| Crystal | Symmetry | Theory | Result |
|---|---|---|---|
| KYbPS4 | Pnma | r²SCAN+rVV10 | field gradient Vzz (K) 1.46 ×10²¹ V/m²; field gradient's asymmetry (K) 0.18; quadrupole coupling size (K) 2.13 MHz; highest NQR line (K) 1.07 MHz; field gradient Vzz (P) 0.44 ×10²¹ V/m²; field gradient's asymmetry (P) 0.78 |
| PbHgP<sub>14</sub> | Pnma, #62 | r2SCAN | field gradient Vzz (Pb) -36.9 ×10²¹ V/m² |
| ThCr2Si2-type Pd<sub>2</sub>LaAs<sub>2</sub> | - | r2SCAN | field gradient Vzz (La) -1.72 ×10²¹ V/m²; field gradient's asymmetry (La) 0.00; quadrupole coupling size (La) 8.57 MHz; highest NQR line (La) 1.84 MHz; field gradient Vzz (As) 16.2 ×10²¹ V/m²; field gradient's asymmetry (As) 0.00 |
| ZnTl<sub>2</sub>CsF<sub>5</sub> | I4/mcm, #140 | r2SCAN | field gradient Vzz (Zn) -1.76 ×10²¹ V/m²; field gradient's asymmetry (Zn) 0.00; quadrupole coupling size (Zn) 5.20 MHz; highest NQR line (Zn) 1.56 MHz |
| CuNi<sub>2</sub>B<sub>2</sub> | P4/mbm, #127 | r2SCAN | field gradient Vzz (Ni) -4.08 ×10²¹ V/m²; field gradient's asymmetry (Ni) 0.29; quadrupole coupling size (Ni) 16.0 MHz; highest NQR line (Ni) 8.11 MHz; field gradient Vzz (Cu) -0.88 ×10²¹ V/m²; field gradient's asymmetry (Cu) 0.00 |
| Ca6Bi2NS | Fm-3m | r²SCAN+rVV10 | field gradient Vzz (S) 0.00 ×10²¹ V/m² |
| Zn<sub>6</sub>MnZr<sub>2</sub> | P-3m1, #164 | r2SCAN | field gradient Vzz (Zr) 5.80 ×10²¹ V/m²; field gradient's asymmetry (Zr) 0.02; quadrupole coupling size (Zr) 24.7 MHz; highest NQR line (Zr) 7.40 MHz; field gradient Vzz (Mn) 1.54 ×10²¹ V/m²; field gradient's asymmetry (Mn) 0.08 |
| NbV4Mo3 | Pmmm | r2SCAN | field gradient Vzz (Nb) -2.41 ×10²¹ V/m²; field gradient's asymmetry (Nb) 0.51; quadrupole coupling size (Nb) 18.6 MHz; highest NQR line (Nb) 3.04 MHz |
| C<sub>16</sub>H<sub>20</sub>CuMo<sub>6</sub>N<sub>6</sub>O<sub>22</sub> | P-1, #2 | r²SCAN+rVV10 | field gradient Vzz (Cu) -19.1 ×10²¹ V/m²; field gradient's asymmetry (Cu) 0.70; quadrupole coupling size (Cu) 102 MHz; highest NQR line (Cu) 54.8 MHz |
| AuFeI<sub>4</sub> | I-4, #82 | r²SCAN+U+rVV10 | field gradient Vzz (Fe) 2.03 ×10²¹ V/m²; field gradient's asymmetry (Fe) 0.00; field gradient Vzz (I) -34.1 ×10²¹ V/m²; field gradient's asymmetry (I) 0.71; quadrupole coupling size (I) 568 MHz; highest NQR line (I) 157 MHz |
| AuGeSb | C2 | r²SCAN+rVV10 | field gradient Vzz (Ge) 6.52 ×10²¹ V/m²; field gradient's asymmetry (Ge) 0.23; quadrupole coupling size (Ge) 30.9 MHz; highest NQR line (Ge) 5.13 MHz; field gradient Vzz (Sb) 11.4 ×10²¹ V/m²; field gradient's asymmetry (Sb) 0.32 |
| WSc | P4/nmm, #129 | r2SCAN | field gradient Vzz (Sc) 0.49 ×10²¹ V/m²; field gradient's asymmetry (Sc) 0.00; quadrupole coupling size (Sc) 2.62 MHz; highest NQR line (Sc) 0.562 MHz; field gradient Vzz (W) 19.6 ×10²¹ V/m²; field gradient's asymmetry (W) 0.00 |